DFT results

vdW-DF3-opt1 predicts that AgCa2 (I4/mcm) has a conventional cell volume of 353.7 Å³ and a number of atoms in the cell of 12. r2SCAN+D4 gives MgZnO2 (Pmmn) a conventional cell volume (8 atoms) of 75.48 Å³. PET-OMat-S (machine-learned potential) predicts that Bi4CrMo (C2) has a conventional cell volume (12 atoms) of 321.7 Å³. r²SCAN predicts that Ruddlesden-Popper ZrBa2O4 (I4/mmm) has a conventional cell volume of 237.3 Å³, a number of formula units Z of 2 and a volume per atom of 16.95 Å³. GGA-PBEsol predicts that InPd4Au (Cmmm) has a conventional cell volume of 188.1 Å³, a number of formula units Z of 2 and a volume per atom of 15.68 Å³. r2SCAN+rVV10 gives tilasite (CaMgAsO4F) a conventional cell volume of 383.4 Å³ and a number of atoms in the cell of 32. GGA-PBEsol predicts that ZnSc2S4 (Fd-3m) has a conventional cell volume of 1123 Å³, a number of formula units Z of 8 and a volume per atom of 20.05 Å³. r²SCAN gives Ta7AlN8 (Fm-3m) a conventional cell volume (64 atoms) of 663.7 Å³.